Computed values

Cmcm ScGe(010) on Amm2 SrNb6O16(010) by r2SCAN+rVV10 => shortest distance across the interface 2.12 Å, interface dipole (ID) -2.46 eV
niobium iron antimonide (110) covered by iron rhodium (110) by r2SCAN+rVV10 => shortest distance across the interface 2.59 Å, interface dipole (ID) 1.09 eV
Cu2HgSiS4(110) covered by tungsten disilicide (001) by r2SCAN+rVV10 => shortest distance across the interface 2.21 Å, interface dipole (ID) 0.22 eV
hafnium triselenide (001) covered by dicobalt silicide (101) by r2SCAN+rVV10 => shortest distance across the interface 2.17 Å, interface dipole (ID) 0.19 eV